DFT results

Compound	Symmetry	Method	Result
ordered CaIn0.5Ga0.5	No. 225	DFT (r2SCAN)	plasma frequency 6.33 eV; rms Fermi velocity 9.66 ×10⁵ m/s; resistivity times mean free path 12.2 ×10⁻¹⁶ Ω m²
Ir2RuY3	No. 164	DFT (r2SCAN)	plasma frequency 5.78 eV; rms Fermi velocity 8.28 ×10⁵ m/s; resistivity times mean free path 12.7 ×10⁻¹⁶ Ω m²; lowest plasma frequency 5.76 eV; highest plasma frequency 5.82 eV; resistivity times mean free path along best axis 12.5 ×10⁻¹⁶ Ω m²
Fe4CrTa	No. 164	DFT (r2SCAN)	plasma frequency 2.60 eV; rms Fermi velocity 2.07 ×10⁵ m/s; resistivity times mean free path 16.8 ×10⁻¹⁶ Ω m²; lowest plasma frequency 2.33 eV; highest plasma frequency 2.73 eV; resistivity times mean free path along best axis 15.3 ×10⁻¹⁶ Ω m²
Sc3GeTe2	No. 15	DFT (r2SCAN)	plasma frequency 3.20 eV; rms Fermi velocity 4.86 ×10⁵ m/s; resistivity times mean free path 24.1 ×10⁻¹⁶ Ω m²; lowest plasma frequency 2.89 eV; highest plasma frequency 3.39 eV; resistivity times mean free path along best axis 21.2 ×10⁻¹⁶ Ω m²